r2SCAN predicts that Zr2PdAl3 (R-3m) (+3% uniaxial strain along [1-100], other dimensions held) has an average distance from each atom to its closest neighbor of 2.763 angstrom, a smallest first-neighbour distance of aluminum of 2.615 angstrom and a maximum first-shell Al–neighbour separation r_max of 2.733 angstrom.
r2SCAN gives Fe(Cu) (next to 8 Cu and 4 Rh) in RhNiCu6 (P4/mmm, #123) (1-in-24 replacement) an electronic density of states near the Fermi level (within about 0.4 eV) of 0.671 states/eV per atom, a near-EF spin polarization of -13.81 %, a net μ_spin per cell of 5.24 μ_B and a largest on-site spin moment of 3.352 μ_B.
r²SCAN+rVV10 predicts that the I-42m Ag2ZnSnS4(110)/I-42d CuAlTe2(001) interface has a work of separation per unit area of 0.652 J m-2, a minimum interfacial distance of 2.20 angstrom and an interface dipole Δ of 0.330 eV.
r²SCAN+U gives FeV(PO4)2(OH)2 (P-1) a ΔE to next VB (same spin) of 0.00 eV.
r²SCAN+rVV10 gives SrCaMgSbAs (Cmc2_1, #36) a computed Eg of 0.98 eV.
rev-vdW-DF2 predicts that MgSn3O4 (P4mm, #99) has a hole effective mass (harmonic mean over directions) of 0.937 mₑ.
r2SCAN gives CaAlH5 (calcium aluminum pentahydride) (P2_1/c, #14) a high-frequency dielectric constant ε∞ of 4.11, an ε0 − ε∞ of 6.76, a refractive index (RI) of 2.03, an optical anisotropy Δn of 0.055, a normal-incidence reflectance below the band gap of 0.115 and an electronic dipole polarizability of 8.42 Å³ per formula unit.
r²SCAN+rVV10 gives W3MoTe2Se6 (P-6m2) (at 300 K) a median speed of heat-carrying phonons along the highest-κ direction of 2.1 km s⁻¹ and a τ_median of heat carriers along the axis of largest κ of 49 ps.
r²SCAN+rVV10 gives the F-43m NbFeSb(110)/F-43m ZrCoBi(110) interface a work of separation per unit area of 4.12 J m-2, a minimum interfacial distance of 2.54 angstrom and an interface dipole Δ of 0.337 eV.
r2SCAN predicts that PuNbO6 (R-3, #148) has a magnitude of the spin contribution to the plutonium magnetic moment in the presence of SOC of 1.07 μ_B.
r2SCAN gives ScIr4Ge2 (P4_2/mnm, #136) a density of electronic states at εF of 0.46 per eV per atom.
r²SCAN+U gives ScZrMoO6 (P4_2nm, #102) (remark: without LO-TO splitting) an ω_max(Γ) of 805 cm⁻¹.
HSE06 gives Cs3Sb2Br3Cl6 (P-3m1, #164) a computed Eg of 2.66 eV.
r2SCAN predicts that rhombohedral BiAlO3 (R3c) has an effective LO phonon energy ħω_LO of 62 meV.
r²SCAN+rVV10 gives La6Sn2SbTe3 (C2/m, #12) a density of electronic states at εF of 0.24 per eV per atom.
r2SCAN predicts that Fe3Co3Ni2 (Immm, #71) has an imaginary dielectric function ε2 (interband only) at 3 eV of 19 and an imaginary dielectric function ε2 (interband only) at 5 eV of 4.5.
HSE06+SOC gives chalcopyrite ZnGeSb2 (I-42d) an undoped Seebeck coefficient at 300 K in the density-of-states scattering model of -348 μV K⁻¹, an undoped Seebeck coefficient at 600 K in the density-of-states scattering model of -86 μV K⁻¹ and an undoped Seebeck coefficient at 900 K in the density-of-states scattering model of -12 μV K⁻¹.
r2SCAN predicts that Y3Ga5ZrO14 (P321, #150) has a C11 of 185 GPa, a C12 of 119 GPa, a C13 of 103 GPa, a C33 of 305 GPa, a C44 of 21.5 GPa and a C14 of -4.0 GPa.
r2SCAN gives BaYCu2O5 (P4/mmm) a principal component of the electric field gradient at the barium site of 10.9 ×10²¹ V/m², a Ba quadrupolar asymmetry parameter ηQ of 0.00, a Ba NQCC (absolute value) of 62.0 MHz, a frequency of the uppermost Ba NQR line of 31.0 MHz, a principal component of the electric field gradient at the yttrium site of -1.73 ×10²¹ V/m² and an Y quadrupolar asymmetry parameter ηQ of 0.00.
r2SCAN gives Nb6Mo5Cu (Immm) a heat of formation of -0.06 eV per atom.
HSE06 predicts that Rb3BaPu2O9 (Cm) has a computed Eg^dir of 2.48 eV.
r²SCAN+rVV10 gives BaAg2SnSe2S2 (C2, #5) a modulus of rigidity of 16.2 GPa, a modulus of elasticity in tension of 42.7 GPa, a Poisson's ratio of 0.32, a ρ of 5.49 g/cm3, a bulk modulus of 37.4 GPa and an AU of 0.48.
r2SCAN predicts that Ti3Rh2Ga3 (P-62m, #189) has a modulus of rigidity of 66.1 GPa, a modulus of elasticity in tension of 173 GPa, a Poisson's ratio of 0.31, a ρ of 7.47 g/cm3, a bulk modulus of 150 GPa and an AU of 0.21.
r2SCAN gives GdPtP (P-6m2, #187) (remark: metallic, and in good metals electrons carry most of the heat) a bulk/shear modulus ratio of 2.54, a longitudinal acoustic velocity of 4.33 km s⁻¹, a transverse sound velocity of 2.20 km s⁻¹, a vm of 2.47 km s⁻¹, a Debye temperature θD of 273 K and a glass limit of κ_lat of 0.67 W/(m·K).